{"formula": "BaAu2P4(001) (Fddd)/GaAs(110) (F-43m)", "xc": "r²SCAN+rVV10", "shortest distance across [Å]": 2.35}